Calculated properties

C7H5MnNO5 (P2_1/c) | r2SCAN+rVV10 | distance to the next valence band of its spin 0.00 eV
Na2Cu2PoO6 (C2/m) | r2SCAN | distance to the next valence band of its spin 0.02 eV
Zn4MnTe5 (I-4) | r2SCAN+rVV10 | distance to the next valence band of its spin 0.00 eV
Ag(NO3)2 (C2/c) | r2SCAN+rVV10 | distance to the next valence band of its spin 0.17 eV
Ga4V2O9 (P-3c1) | r2SCAN+U | distance to the next valence band of its spin 0.00 eV
SrCuAs2O7 (P21/c) | r2SCAN | distance to the next valence band of its spin 0.00 eV
Sr6TiRu2O12 (C2/m) | r2SCAN | distance to the next valence band of its spin 0.01 eV
Ag3(PO4)2 (P1) | r2SCAN | distance to the next valence band of its spin 0.03 eV
Rb2CoTe2 (Ibam) | r2SCAN+rVV10 | distance to the next valence band of its spin 0.01 eV
CdRu2O6 (P-31m) | r2SCAN | distance to the next valence band of its spin 0.00 eV
thallium cobalt trichloride (TlCoCl3) (P6_3/mmc) | r2SCAN+U | distance to the next valence band of its spin 0.00 eV
NaCrHfS4 (P2/m) | r2SCAN | distance to the next valence band of its spin 0.06 eV
RbEuPS4 (P21/m) | r2SCAN+rVV10 | distance to the next valence band of its spin 0.00 eV | distance to the valence top of the other spin 2.45 eV
Sr4MnN4 (P-1) | r2SCAN | distance to the next valence band of its spin 0.10 eV
K4V(CN)6 (P21/c) | r2SCAN | distance to the next valence band of its spin 0.00 eV | distance to the valence top of the other spin 0.01 eV
FrCrP2S7 (C2) | r2SCAN+rVV10 | distance to the next valence band of its spin 0.07 eV